Task: estimate the r²SCAN + SOC result for CoPd [Cmmm].
Answer: spin contribution to the magnetization 1.07 T
When CoPd (Fm-3m) is measured, the saturation moment per atom is 1.16 μB (extrapolated to 0 K and infinite field, magnetic induction).